Computed values

At the r2SCAN+D3(BJ) level, NbF4 (I4/mmm) (remark: doubtful) shows a unit-cell parameter c of 7.912 Å. As measured, NbF4 (I4/mmm) has a = 4.08, c = 8.16 Å (tetragonal SnF4 type, X-ray diffraction).
At the GGA-PBEsol level, FeNi4Cd3 (P4/mmm) (remark: doubtful) shows a unit-cell parameter c of 13.17 Å.